Calculated properties

InZr₄Se₈ (space group R-3m) by r²SCAN+rVV10 -> V_zz at the In nucleus -2.35 ×10²¹ V/m², EFG asymmetry (In) 0.00, abs(C_Q) for In 43.9 MHz, highest nuclear quadrupole resonance frequency of indium 7.32 MHz
orthorhombic Y2Mo3O12 (space group Pbcn) by r²SCAN -> V_zz at the Y nucleus 1.81 ×10²¹ V/m², EFG asymmetry (Y) 0.32
CsCdInCl₆ (space group P312) by r²SCAN+rVV10 -> V_zz at the In nucleus -0.29 ×10²¹ V/m², EFG asymmetry (In) 0.00, abs(C_Q) for In 5.44 MHz, highest nuclear quadrupole resonance frequency of indium 0.907 MHz, V_zz at the Cl nucleus -9.74 ×10²¹ V/m², EFG asymmetry (Cl) 0.87
Fr₆Te₂Se (space group Immm) by r²SCAN+rVV10 -> V_zz at the Te nucleus -0.51 ×10²¹ V/m², EFG asymmetry (Te) 0.01, V_zz at the Se nucleus 0.79 ×10²¹ V/m², EFG asymmetry (Se) 0.48
CaLa₂O₂ (space group I4/mmm) by r²SCAN+rVV10 -> V_zz at the Ca nucleus -0.27 ×10²¹ V/m², EFG asymmetry (Ca) 0.00, abs(C_Q) for Ca 0.267 MHz, highest nuclear quadrupole resonance frequency of calcium 0.057 MHz, V_zz at the La nucleus 4.25 ×10²¹ V/m², EFG asymmetry (La) 0.00
ZnCo₃F₈ (space group C222) by r²SCAN+U -> V_zz at the Zn nucleus -1.56 ×10²¹ V/m², EFG asymmetry (Zn) 0.81, abs(C_Q) for Zn 4.60 MHz, highest nuclear quadrupole resonance frequency of zinc 1.26 MHz
ScRhGe (space group P4/nmm) by r²SCAN -> V_zz at the Sc nucleus -2.32 ×10²¹ V/m², EFG asymmetry (Sc) 0.00, abs(C_Q) for Sc 12.4 MHz, highest nuclear quadrupole resonance frequency of scandium 2.65 MHz, V_zz at the Rh nucleus -0.32 ×10²¹ V/m², EFG asymmetry (Rh) 0.00
Cs₂TlRh₃F₁₂ (space group R-3m) by r²SCAN -> V_zz at the Rh nucleus -12.5 ×10²¹ V/m², EFG asymmetry (Rh) 0.00
LiLa₂VO₆ (space group P-1) by r²SCAN -> V_zz at the Li nucleus 0.151 ×10²¹ V/m², EFG asymmetry (Li) 0.62, abs(C_Q) for Li 0.146 MHz, highest nuclear quadrupole resonance frequency of lithium 0.078 MHz, V_zz at the V nucleus 4.13 ×10²¹ V/m², EFG asymmetry (V) 0.39
Ba₄PdO₆ (space group R-3c) by r²SCAN -> V_zz at the O nucleus 13.3 ×10²¹ V/m², EFG asymmetry (O) 0.15, abs(C_Q) for O 8.26 MHz, highest nuclear quadrupole resonance frequency of oxygen 2.47 MHz
Na₂Ca₂US₆ (space group C2/m) by r²SCAN+rVV10 -> V_zz at the Na nucleus -0.33 ×10²¹ V/m², EFG asymmetry (Na) 0.25, abs(C_Q) for Na 0.829 MHz, highest nuclear quadrupole resonance frequency of sodium 0.419 MHz, V_zz at the Ca nucleus 1.12 ×10²¹ V/m², EFG asymmetry (Ca) 0.18
LaRhSb (space group Pnma) by r²SCAN -> V_zz at the Sb nucleus 6.42 ×10²¹ V/m², EFG asymmetry (Sb) 0.16, abs(C_Q) for Sb 84.3 MHz, highest nuclear quadrupole resonance frequency of antimony 25.2 MHz
Tl₂CaTa₂O₇ (space group C2/m) by r²SCAN+rVV10 -> V_zz at the Ta nucleus -18.8 ×10²¹ V/m², EFG asymmetry (Ta) 0.00, abs(C_Q) for Ta 1440 MHz, highest nuclear quadrupole resonance frequency of tantalum 309 MHz
C₁₀H₁₀O₁₂Zn₂ (space group P2₁/c) by r²SCAN+rVV10 -> V_zz at the Zn nucleus -2.49 ×10²¹ V/m², EFG asymmetry (Zn) 0.92, abs(C_Q) for Zn 7.36 MHz, highest nuclear quadrupole resonance frequency of zinc 1.97 MHz
Ni2ZnGa2 (space group P-3m1) by r²SCAN -> V_zz at the Zn nucleus 7.94 ×10²¹ V/m², EFG asymmetry (Zn) 0.00, abs(C_Q) for Zn 23.4 MHz, highest nuclear quadrupole resonance frequency of zinc 7.02 MHz, V_zz at the Ga nucleus -8.49 ×10²¹ V/m², EFG asymmetry (Ga) 0.00
Nb₃Zn₃N (space group Fd-3m) by r²SCAN -> V_zz at the Nb nucleus -5.61 ×10²¹ V/m², EFG asymmetry (Nb) 0.04, abs(C_Q) for Nb 43.4 MHz, highest nuclear quadrupole resonance frequency of niobium 7.23 MHz, V_zz at the N nucleus -0.11 ×10²¹ V/m², EFG asymmetry (N) 0.00
Sr₅Ga₂ (space group Ibam) by r²SCAN -> V_zz at the Ga nucleus 0.22 ×10²¹ V/m², EFG asymmetry (Ga) 1, abs(C_Q) for Ga 0.913 MHz, highest nuclear quadrupole resonance frequency of gallium 0.527 MHz
YIrPdGe2 (space group I-4m2) by r²SCAN -> V_zz at the Ge nucleus -4.28 ×10²¹ V/m², EFG asymmetry (Ge) 0.66, abs(C_Q) for Ge 20.3 MHz, highest nuclear quadrupole resonance frequency of germanium 3.26 MHz
TiRu₃O₈ (space group Immm) by r²SCAN -> V_zz at the Ti nucleus 3.32 ×10²¹ V/m², EFG asymmetry (Ti) 0.41, abs(C_Q) for Ti 19.8 MHz, highest nuclear quadrupole resonance frequency of titanium 4.18 MHz
TiSnSb (space group Fddd) by r²SCAN -> V_zz at the Sb nucleus -20.9 ×10²¹ V/m², EFG asymmetry (Sb) 0.71, abs(C_Q) for Sb 275 MHz, highest nuclear quadrupole resonance frequency of antimony 76.4 MHz
Cs₃PtP₂ (space group C2/c) by r²SCAN+rVV10 -> V_zz at the P nucleus -6.51 ×10²¹ V/m², EFG asymmetry (P) 0.46
digallium pentatelluride (Ga₂Te₅) (space group I4/m) by r²SCAN+rVV10 -> V_zz at the Ga nucleus -0.93 ×10²¹ V/m², EFG asymmetry (Ga) 0.00, abs(C_Q) for Ga 3.85 MHz, highest nuclear quadrupole resonance frequency of gallium 1.93 MHz
NiPdTe₆ (space group R-3) by r²SCAN+rVV10 -> V_zz at the Ni nucleus -1.38 ×10²¹ V/m², EFG asymmetry (Ni) 0.00, abs(C_Q) for Ni 5.39 MHz, highest nuclear quadrupole resonance frequency of nickel 2.70 MHz, V_zz at the Pd nucleus -1.34 ×10²¹ V/m², EFG asymmetry (Pd) 0.00
Y₂FePt₉ (space group P4/mmm) by r²SCAN -> V_zz at the Fe nucleus -1.63 ×10²¹ V/m², EFG asymmetry (Fe) 0.00
La₃AcRu (space group C2/m) by r²SCAN -> V_zz at the Ac nucleus 17.6 ×10²¹ V/m², EFG asymmetry (Ac) 0.55, V_zz at the Ru nucleus -20.4 ×10²¹ V/m², EFG asymmetry (Ru) 0.24, abs(C_Q) for Ru 227 MHz, highest nuclear quadrupole resonance frequency of ruthenium 67.4 MHz
Sr₂GaSn (space group Amm2) by r²SCAN -> V_zz at the Ga nucleus -2.54 ×10²¹ V/m², EFG asymmetry (Ga) 0.03, abs(C_Q) for Ga 10.5 MHz, highest nuclear quadrupole resonance frequency of gallium 5.24 MHz, V_zz at the Sn nucleus -7.76 ×10²¹ V/m², EFG asymmetry (Sn) 0.95
Cs3Y3PuS8 (space group R-3m) by r²SCAN+rVV10 -> V_zz at the Cs nucleus -15.3 ×10²¹ V/m², EFG asymmetry (Cs) 0.45, abs(C_Q) for Cs 1.27 MHz, highest nuclear quadrupole resonance frequency of cesium 0.266 MHz, V_zz at the Y nucleus 2.76 ×10²¹ V/m², EFG asymmetry (Y) 0.10
Ba₅Mg₄Ga (space group P4/mmm) by r²SCAN -> V_zz at the Ga nucleus -1.91 ×10²¹ V/m², EFG asymmetry (Ga) 0.00, abs(C_Q) for Ga 7.90 MHz, highest nuclear quadrupole resonance frequency of gallium 3.95 MHz
HfFe₄Si₂ (space group Pnnm) by r²SCAN -> V_zz at the Hf nucleus 10.5 ×10²¹ V/m², EFG asymmetry (Hf) 0.66, abs(C_Q) for Hf 857 MHz, highest nuclear quadrupole resonance frequency of hafnium 175 MHz, V_zz at the Si nucleus 2.12 ×10²¹ V/m², EFG asymmetry (Si) 0.20
AmIF (space group P4/nmm) by r²SCAN+rVV10 -> V_zz at the I nucleus -4.57 ×10²¹ V/m², EFG asymmetry (I) 0.01, abs(C_Q) for I 76.1 MHz, highest nuclear quadrupole resonance frequency of iodine 22.8 MHz, V_zz at the F nucleus -0.23 ×10²¹ V/m², EFG asymmetry (F) 0.14
Rb₂Sn₃Cl₈ (space group C2/m) by r²SCAN+rVV10 -> V_zz at the Rb nucleus 2.32 ×10²¹ V/m², EFG asymmetry (Rb) 0.43, abs(C_Q) for Rb 7.48 MHz, highest nuclear quadrupole resonance frequency of rubidium 3.86 MHz
Y₃ScNi₈ (space group R3m) by r²SCAN -> V_zz at the Sc nucleus -0.21 ×10²¹ V/m², EFG asymmetry (Sc) 0.00, abs(C_Q) for Sc 1.13 MHz, highest nuclear quadrupole resonance frequency of scandium 0.243 MHz